First-principles data

Ba-Sr-Au-Sn compound BaSr₃Au₄Sn₂ in C2, #5 / LDA (remark: doubtful: it includes the strain energy of another functional's geometry) / ΔEf: -0.75 eV atom⁻¹
Ru-Sn compound Ru₃Sn₇ in Im3̄m, #229 / r²SCAN / ΔEf: -0.17 eV atom⁻¹